First-principles data

mullite-type Al8O5(BO4)(BO3)3 by r2SCAN -> average atomic basin volume of aluminum from Bader analysis 3.3 Å3, average atomic basin volume of boron from Bader analysis 1.5 Å3, average atomic basin volume of oxygen from Bader analysis 14.7 Å3
C14H6K2O18Tb2 (space group P-1), Va_C, site 2i at 0.47 0.66 0.96 by r²SCAN+rVV10 with HSE06 band edges (remark: further charges may be stable) -> ZPL (e⁻ capture at q = +1) 3.54 eV, relaxation energy E_rel (electron capture, initial charge +1) 0.77 eV, average phonon energy ⟨ħω⟩ for electron trapping at a defect of charge +1 116 meV, classical electron capture barrier for charge state +1 2.50 eV, PL peak position for radiative electron capture by the +1 charge state 2.77 eV, photoluminescence linewidth at room temperature for recombination of a conduction-band electron with the defect in charge state +1 0.71 eV
BaSr2CaTe4 (space group P2/m) by r²SCAN shifted to the HSE06 gap with spin–orbit coupling -> theoretical absorption edge offset above E_g 0.67 eV, direct-transition absorption onset at α = 10 × 10⁴ cm⁻¹ 3.14 eV, 589 nm absorption coefficient due to k-conserving transitions 0.022 per μm, ideal solar cell efficiency η (thickness L = 0.5 μm, direct absorption) 7.5 %
BiTe (space group P-3m1) by HSE06 with spin–orbit coupling -> intrinsic electrical conductivity in the a direction divided by the relaxation time at room temperature 9.9 ×10¹⁸ per Ω m s, intrinsic electrical conductivity in the a direction divided by the relaxation time at 600 K 15 ×10¹⁸ per Ω m s, intrinsic electrical conductivity in the a direction divided by the relaxation time at 900 K 20 ×10¹⁸ per Ω m s